Simulation summary

| crystal | space group | theory | remark | energy of mixing from Ca4Sc6O13 and Ca4Ga6O13 in the I-43m structure [meV/atom] |
|---|---|---|---|---|
| Ca4ScGa5O13 | I-4, tetragonal | HSE06 hybrid DFT | doubtful: it includes the strain energy of another functional's geometry | 0.505 |